Computed values

ZrY2As3 (I4/mmm)
functional: DFT-r2SCAN
lowest optical phonon at the zone centre (negative if imaginary): 84.94 cm⁻¹
mean linear thermal expansion coefficient at 300 K: 10.19 10⁻⁶/K
mean Grüneisen parameter at 300 K: 1.678
heat capacity at constant pressure at 300 K: 145.62 J/(mol K)
entropy at 298.15 K: 207.78 J/(mol K)